Calculated properties

CuS2O7 [#15] | r2SCAN+U+rVV10 | unit cell volume (Z = 4): 497.6 Å³
Rb5AuAs2 [#194] | r2SCAN+rVV10 | unit cell volume (16 atoms): 599.4 Å³
Cu2HgSnSe4 [#25] | r2SCAN meta-GGA | unit cell volume (Z = 1): 199.0 Å³
HfAu2Zn [#225] | DFT (PBEsol) | unit cell volume (Z = 4): 274.3 Å³ | volume per atom: 17.14 Å³
La2Ag4Zn3Ga [P-4m2] | r2SCAN meta-GGA | unit cell volume (Z = 1): 210.5 Å³
AuSbO [#11] | r2SCAN+rVV10 | unit cell volume (72 atoms): 1359 Å³
ordered W0.5Mo0.5O2 [#8] | PBE+D3(BJ) | unit cell volume (12 atoms): 137.6 Å³
HfAuAgZn [#216] | DFT (PBEsol) | unit cell volume: 271.9 Å³ | number of atoms in the cell: 16 | volume per atom: 16.99 Å³